First-principles data

- CsNO3 in Pa-3: r²SCAN volume of the conventional unit cell 733.2 Å³, number of formula units Z 8, volume per atom 18.33 Å³
- Al1 As2 B1 in P-6m2: PBE+D3(BJ) volume of the conventional unit cell (4 atoms) 83.90 Å³, volume per atom 20.97 Å³
- orthorhombic perovskite magnesium titanate in Pnma: r²SCAN volume of the conventional unit cell 196.7 Å³, number of formula units Z 4, volume per atom 9.833 Å³
- FeMoCl6 in P2: r2SCAN+U+rVV10 volume of the conventional unit cell (Z = 2) 357.3 Å³, volume per atom 22.33 Å³